Simulation summary

GaSbO3 (space group No. 160), at 1.5 GPa | r2SCAN meta-GGA | V/N 12.4 Å³/atom
Mg4S3Te (space group No. 8) | GGA-PBEsol | V/N 24.9 Å³/atom
TlCaZrF7 (space group No. 63) | r2SCAN meta-GGA | V/N 16.4 Å³/atom
Tl2CuSbS4 (space group No. 121) | r2SCAN meta-GGA | V/N 27.8 Å³/atom
RbTi2Cl7 (space group No. 11) | r2SCAN+U+rVV10 | V/N 25.4 Å³/atom
CuTa2Se6 (space group No. 12) | r2SCAN+rVV10 | V/N 22.2 Å³/atom
Sc2InP (space group No. 12) | HSE06 hybrid DFT | V/N 21.9 Å³/atom
In3PAs2 (space group Imm2), -0.8% biaxial strain in the (001) plane | r2SCAN meta-GGA | V/N 27.3 Å³/atom